AmP7 (P21/c) / DFT (r2SCAN) / net moment: 0.00 μB per atom
NaCa2AlS4 (I-42m) / DFT (r2SCAN) / hole mass (harmonic mean over directions): 2.163 m_e